First-principles data

| Compound | Functional | Remark | Cahill-Pohl minimum thermal conductivity at 300 K [W m⁻¹ K⁻¹] | Cahill–Pohl κ_min(T → ∞) [W m⁻¹ K⁻¹] | v_L [km s⁻¹] | Transverse speed of sound [km s⁻¹] |
|---|---|---|---|---|---|---|
| Al0.6Si0.4OxNy glass (N/(N+O) = 0.27) | r²SCAN+rVV10 | a learned potential made the glass | 1.4 | 1.9 | 8.12 | 4.57 |
| amorphous Ge26Te67Se7 | r²SCAN+rVV10 | a learned potential made the glass; its conductivities tend to be high | 0.24 | 0.24 | 2.22 | 1.19 |
| Zr0.81Ti0.19O2 glass | r²SCAN+rVV10 | a learned potential made the glass | 1.1 | 1.3 | 5.94 | 3.09 |
| Al0.78P0.12Si0.1O1.67 glass | r²SCAN+rVV10 | a learned potential made the glass | 1.3 | 1.6 | 7.12 | 4.01 |
| amorphous Zr76Ba17Ti7 oxide | r²SCAN+rVV10 | a learned potential made the glass | 0.95 | 1.1 | 5.40 | 2.83 |
| In0.75Zn0.13Ge0.12O1.495 glass | r²SCAN+rVV10 | a learned potential made the glass | 0.88 | 0.97 | 4.84 | 2.43 |
| As20In18Se62 glass | r²SCAN+rVV10 | a learned potential made the glass; its conductivities tend to be high | 0.30 | 0.30 | 2.44 | 1.32 |
| amorphous Si76Zr24 oxide | r²SCAN+rVV10 | a learned potential made the glass; the cells have voids | 0.94 | 1.0 | 5.22 | 3.03 |
| Nb0.39Hf0.33Zr0.28O2.2 glass | r²SCAN+rVV10 | a learned potential made the glass | 0.95 | 1.1 | 5.00 | 2.74 |
| As8S32Sb60 glass | r²SCAN+rVV10 | a learned potential made the glass; its conductivities tend to be high | 0.31 | 0.32 | 2.58 | 1.41 |
| Zn0.57Al0.18Si0.18Sn0.07O1.34 glass | r²SCAN+rVV10 | a learned potential made the glass | 1.1 | 1.3 | 5.82 | 2.98 |
| amorphous Al95La5 oxynitride with 50% N | r²SCAN+rVV10 | a learned potential made the glass | 1.5 | 2.0 | 8.52 | 4.77 |
| Ta0.85W0.15O2.575 glass | r²SCAN+rVV10 | a learned potential made the glass | 0.68 | 0.72 | 3.70 | 2.10 |
| amorphous Ge39Ba37Si24 oxide | r²SCAN+rVV10 | a learned potential made the glass | 0.66 | 0.70 | 3.90 | 2.06 |
| Zr0.76La0.16Hf0.08O1.92 glass | r²SCAN+rVV10 | a learned potential made the glass | 0.98 | 1.1 | 5.47 | 2.84 |
| amorphous Al60Ti40 oxide | r²SCAN+rVV10 | a learned potential made the glass | 1.4 | 1.7 | 7.49 | 3.96 |
| Al0.73Ge0.27O1.635 glass | r²SCAN+rVV10 | a learned potential made the glass | 1.3 | 1.6 | 6.69 | 3.75 |
| Si0.68Al0.32O1.84 glass | r²SCAN+rVV10 | a learned potential made the glass | 1.1 | 1.3 | 6.10 | 3.64 |
| Zr0.81Sr0.19O1.81 glass | r²SCAN+rVV10 | a learned potential made the glass | 0.96 | 1.1 | 5.51 | 2.84 |
| Hf0.74Y0.15Si0.11OxNy glass (N/(N+O) = 0.2) | r²SCAN+rVV10 | a learned potential made the glass | 0.92 | 1.0 | 4.91 | 2.55 |
| amorphous Si84Zr16 oxynitride with 79% N | r²SCAN+rVV10 | a learned potential made the glass | 1.4 | 1.9 | 8.47 | 4.76 |
| Pb0.5Ba0.35Bi0.15O1.075 glass | r²SCAN+rVV10 | a learned potential made the glass | 0.34 | 0.34 | 2.38 | 1.25 |
| Hf0.62Si0.38OxNy glass (N/(N+O) = 0.27) | r²SCAN+rVV10 | a learned potential made the glass | 0.96 | 1.1 | 5.03 | 2.73 |
| Sn0.68Al0.18In0.14O1.84 glass | r²SCAN+rVV10 | a learned potential made the glass | 1.0 | 1.2 | 5.53 | 2.86 |